Simulation summary

PdCu4In3 (P3m1) by DFT (r2SCAN) -> cell volume V 135.2 Å³, number of atoms in the cell 8, volume per atom 16.90 Å³
Ti$_{4}$PtZn (No. 65) by DFT (r2SCAN) -> cell volume V 191.2 Å³, number of atoms in the cell 12
HgZn$_{3}$Te$_{2}$S$_{2}$ (No. 8) by DFT (r2SCAN) -> cell volume V (16 atoms) 406.2 Å³
ScTa6Nb2 (Immm) by PET-OMAD-S (machine-learned potential) -> cell volume V (Z = 2) 324.1 Å³, volume per atom 18.01 Å³
ferruccite (sodium borofluoride) (No. 63) by DFT-LDA -> cell volume V (24 atoms) 263.5 Å³, volume per atom 10.98 Å³
SrSnBi$_{2}$ (No. 139) by BLYP (remark: doubtful: it relaxed to a cell whose proportions differ from the given one's by over 8%) -> cell volume V 602.4 Å³, number of atoms in the cell 16
HfSiO$_{4}$ (hafnium(IV) silicate) (No. 13) by DFT (PBEsol) -> cell volume V (12 atoms) 132.8 Å³
YAlTe$_{3}$ (No. 11) by DFT (r2SCAN) -> cell volume V (Z = 2) 362.1 Å³